Formula  Space group  Functional  Result
alpha-PbO  P4/nmm  rev-vdW-DF2  unit cell volume 81.94 Å³; number of formula units Z 2
Ti5Ir6Cu  Immm  PBEsol  unit cell volume 343.5 Å³; number of atoms in the cell 24
In4AlGaAs2Sb4  C222  r2SCAN  unit cell volume 591.2 Å³; number of atoms in the cell 24
Ag2HgGeS4  I-42m  HSE06  unit cell volume (16 atoms) 373.6 Å³